monoclinic Ca₂CN₂BrI [Cm, #8] was studied in LAK, where its unit cell volume (14 atoms) equals 333.9 Å³.
monoclinic In₆Te₂Se₃S [Cm, #8] was studied in PET-OMAD-S+D3(BJ) (machine-learned potential), where its unit cell volume (Z = 2) equals 694.0 Å³.
tetragonal Pd₅ZnP [P4/mmm, #123] was studied in DFT-PBEsol, where its volume of the conventional unit cell (7 atoms) equals 100.9 Å³ and its volume per atom equals 14.42 Å³.
Within DFT-r2SCAN, Cu12OsO4(PO4)3 [P1] is found to have a volume of the unit cell of 365.4 Å³, a number of formula units Z of 1 and a volume per atom of 11.42 Å³.
Within DFT-PBEsol, hexagonal Hf₂Ta₃NbN₆ [P6̄m2, #187] is found to have a unit cell volume (12 atoms) of 128.7 Å³.
Cd2Zn2STe3 [Pm] was studied in Stillinger-Weber (force field), where its volume of the unit cell equals 227.8 Å³, its number of formula units Z equals 1 and its volume per atom equals 28.48 Å³.
orthorhombic Zr₂VC₃ [Immm, #71] was studied in MS-B86bl, where its unit cell volume equals 140.6 Å³, its number of formula units Z equals 2 and its volume per atom equals 11.71 Å³.
Within DFT-PBEsol, orthorhombic Au₂Ag₄In₃Sn [Amm2, #38] is found to have a unit cell volume of 390.4 Å³ and a number of formula units Z of 2.
Within AM05, trigonal TaV₅ [P3̄m1, #164] is found to have a unit cell volume of 82.65 Å³ and a number of formula units Z of 1.
monoclinic LiYO2 [P21/c] was studied in DFT-HSE06, where its cell volume V equals 206.4 Å³ and its number of atoms in the cell equals 16.
Within DFT-PBEsol, PbO2 [I4/m] is found to have a volume of the unit cell of 422.3 Å³ and a number of formula units Z of 8.
Within Stillinger-Weber (force field), rhombohedral CdZnSe₂ [R3m, #160] is found to have a unit cell volume (hexagonal axes) of 300.9 Å³ and a number of atoms in the cell of 12.
Within DFT-r2SCAN, orthorhombic BaH₂TeO₂F₄ [Pmn2₁, #31] is found to have a cell volume V (Z = 2) of 273.0 Å³ and a volume per atom of 13.65 Å³.
tetragonal Cd₂SeS [P4̄m2, #115] was studied in DFT-r2SCAN, where its volume of the conventional unit cell equals 108.2 Å³, its number of formula units Z equals 1 and its volume per atom equals 27.06 Å³.
tetragonal MgCdZn₂Te₄ [I4̄, #82] was studied in DFT-r2SCAN, where its cell volume (16 atoms) equals 502.2 Å³ and its volume per atom equals 31.39 Å³.
Within DFT-r2SCAN, rhombohedral InGa₂BP₄ [R3m, #160] is found to have a unit cell volume (hexagonal axes) of 465.7 Å³ and a number of atoms in the cell of 24.
Within PET-OMAD-S (machine-learned potential), monoclinic copper indium telluride [C2/m, #12] is found to have a cell volume (Z = 2) of 191.3 Å³.
orthorhombic InAsS₃ [Immm, #71] was studied in DFT-HSE06, where its cell volume (Z = 4) equals 551.2 Å³.
Within DFT-r2SCAN, MgAlInS4 [P222] is found to have a unit cell volume (Z = 1) of 164.9 Å³ and a volume per atom of 23.56 Å³.
triclinic K₁₀Ge(PO₄)₄ [P1, #1] was studied in DFT-r2SCAN, where its volume of the conventional unit cell (Z = 1) equals 525.1 Å³.
monoclinic Sr₇Cu₈SnO₁₆ [C2, #5] was studied in r²SCAN+U, where its cell volume V (Z = 2) equals 839.0 Å³.
2H-tungsten diselenide was studied in PBE+D3(BJ), where its unit cell volume (6 atoms) equals 119.2 Å³ and its volume per atom equals 19.87 Å³.
rhombohedral scandium aluminate [R3̄, #148] was studied in DFT (LDA), where its unit cell volume (hexagonal axes, 30 atoms) equals 291.6 Å³.
orthorhombic SrRh₂Al₅ [Immm, #71] was studied in DFT-r2SCAN, where its volume of the conventional unit cell equals 298.4 Å³ and its number of formula units Z equals 2.